Calculations on Ta$_{3}$AsP$_{6}$O$_{24}$ [R3] with DFT (r2SCAN) yield a ratio of bulk modulus to shear modulus of 1.54, a speed of longitudinal sound waves of 5.01 km/s, a shear wave velocity of 2.96 km/s, a Debye velocity of 3.27 km/s, a characteristic Debye temperature Θ of 402 K and a κ$_{ph}$,min of 1.0 W m-1 K-1.

Calculations on TcBr$_{3}$ [Pmmn] with r²SCAN+rVV10 yield a ratio of bulk modulus to shear modulus of 2.00, a speed of longitudinal sound waves of 2.40 km/s, a shear wave velocity of 1.32 km/s, a Debye velocity of 1.47 km/s, a characteristic Debye temperature Θ of 145 K and a κ$_{ph}$,min of 0.31 W m-1 K-1.

Calculations on RhPtGe2 [Pmn21] with DFT (r2SCAN) (remark: metallic, and in good metals electrons carry most of the heat) yield a ratio of bulk modulus to shear modulus of 2.12, a speed of longitudinal sound waves of 4.89 km/s, a shear wave velocity of 2.63 km/s, a Debye velocity of 2.94 km/s, a characteristic Debye temperature Θ of 350 K and a κ$_{ph}$,min of 0.90 W m-1 K-1.

With r²SCAN+rVV10, we obtain for Bi$_{2}$Sn$_{2}$Au$_{3}$ [C2/m] (remark: metallic, and in good metals electrons carry most of the heat) a ratio of bulk modulus to shear modulus of 3.30, a speed of longitudinal sound waves of 2.92 km/s, a shear wave velocity of 1.36 km/s, a Debye velocity of 1.53 km/s, a characteristic Debye temperature Θ of 155 K and a κ$_{ph}$,min of 0.36 W m-1 K-1.

Calculations on MgMn$_{5}$TiP$_{6}$O$_{24}$ [P1] with r²SCAN+U yield a ratio of bulk modulus to shear modulus of 2.53, a speed of longitudinal sound waves of 6.75 km/s, a shear wave velocity of 3.44 km/s, a Debye velocity of 3.85 km/s, a characteristic Debye temperature Θ of 496 K and a κ$_{ph}$,min of 1.4 W m-1 K-1.

With DFT (r2SCAN), we obtain for Ba2Pt2GaSn3 [Cm] (remark: metallic, and in good metals electrons carry most of the heat) a ratio of bulk modulus to shear modulus of 2.44, a speed of longitudinal sound waves of 3.28 km/s, a shear wave velocity of 1.69 km/s, a Debye velocity of 1.89 km/s, a characteristic Debye temperature Θ of 188 K and a κ$_{ph}$,min of 0.42 W m-1 K-1.

Calculations on PtRh$_{5}$V$_{6}$ [Immm] with DFT (r2SCAN) (remark: metallic, and in good metals electrons carry most of the heat) yield a ratio of bulk modulus to shear modulus of 1.98, a speed of longitudinal sound waves of 5.95 km/s, a shear wave velocity of 3.26 km/s, a Debye velocity of 3.64 km/s, a characteristic Debye temperature Θ of 453 K and a κ$_{ph}$,min of 1.2 W m-1 K-1.

Calculations on Ir$_{3}$Rh$_{2}$Fe$_{3}$ [Pmmm] with DFT (r2SCAN) (remark: metallic, and in good metals electrons carry most of the heat) yield a ratio of bulk modulus to shear modulus of 1.99, a speed of longitudinal sound waves of 5.39 km/s, a shear wave velocity of 2.96 km/s, a Debye velocity of 3.30 km/s, a characteristic Debye temperature Θ of 413 K and a κ$_{ph}$,min of 1.1 W m-1 K-1.